Calculated properties

Compound	Space group	Theory	Result
CuMo₃	Pm3̄n	mBEEF	unit cell volume (Z = 2) 114.7 Å³
CdO₅Zn₄	Imm2	DFT (PBE)	volume of the conventional unit cell 259.2 Å³; number of formula units Z 2; volume per atom 12.96 Å³
In₂N₃Ti₅	R3̄m	DFT (r2SCAN)	unit cell volume (hexagonal axes) 401.2 Å³; number of formula units Z 3; volume per atom 13.37 Å³
AlSi₂Y₂	Immm	HISS	volume of the unit cell (Z = 2) 201.2 Å³
Al₂CuNi₂Pt	P4̄m2	MACE-MPA-0 (machine-learned potential)	unit-cell volume (6 atoms) 93.58 Å³
As₂Bi₄La₅Te₂Y₃	Cm	MACE-MPA-0 (machine-learned potential)	unit cell volume (Z = 2) 1038 Å³; volume per atom 32.45 Å³
SrPtP6	C2/m	PET-OMat-S (machine-learned potential)	unit cell volume 358.3 Å³; number of atoms in the cell 16; volume per atom 22.39 Å³
diamond-cubic Ge	Fd-3m	DFT (r2SCAN)	unit-cell volume (8 atoms) 182.8 Å³
Ag₅Cu₃	I4mm	EAM (force field)	unit cell volume 242.0 Å³; number of formula units Z 2; volume per atom 15.12 Å³
Ga3SbN3As	P3m1	DFT (r2SCAN)	volume of the conventional unit cell (8 atoms) 126.8 Å³
marcasite-type FeSe₂	Pnnm	HSEsol	volume of the unit cell (Z = 2) 95.40 Å³
C₂H₆Te₂	C2/c	r2SCAN+D4	unit cell volume 566.8 Å³; number of atoms in the cell 40; volume per atom 14.17 Å³